With r2SCAN, we obtain for V5Ru4Ir (#123) a volume of 14 Å³/atom.